Simulation summary

Compound & Symmetry & Method & Remark & Result \\
\hline
Sr2YMn2FeO9 & P2_1/c & r²SCAN+U & - & unit-cell volume (60 atoms) 669.0 Å³ \\
Ni$_3$Sn$_2$Bi$_2$ & Cm & DFT-PBE & - & unit-cell volume 279.2 Å³; number of formula units Z 2 \\
Pb$_6$S$_5$Se & C2/m & PBEsol0 & - & unit-cell volume 626.6 Å³; number of atoms in the cell 24 \\
Cs$_3$KTe & Pm$\bar{3}$m & DFT-PBE & - & unit-cell volume 426.8 Å³; number of formula units Z 1 \\
K4CeY3S8 & R-3m & r²SCAN+rVV10 & - & unit-cell volume (hexagonal axes) 1254 Å³; number of formula units Z 3 \\
Mg2SSe & R3m & vdW-DF-cx & - & unit-cell volume (hexagonal axes) 302.3 Å³; number of formula units Z 3 \\
Cs$_8$Sm$_7$ScGe$_8$Se$_{32}$ & P1 & HSEsol & - & unit-cell volume 1716 Å³; number of atoms in the cell 56 \\
SnSSe & C2 & DFT (LDA) & - & unit-cell volume 575.3 Å³; number of formula units Z 8; volume per atom 23.97 Å³ \\
rock-salt cesium hydride & Fm$\bar{3}$m & SCAN & - & unit-cell volume (8 atoms) 256.2 Å³; volume per atom 32.02 Å³ \\
Ti3Rh & Fm-3m & HSEsol & not the ground state & unit-cell volume 244.5 Å³; number of formula units Z 4 \\
Cd$_3$Sn$_2$Se$_2$Te$_3$ & C2/m & DFT-r2SCAN & - & unit-cell volume (Z = 2) 558.1 Å³ \\
4H-ZnS & P63mc & DFT-HSE06 & - & unit-cell volume 159.9 Å³; number of atoms in the cell 8 \\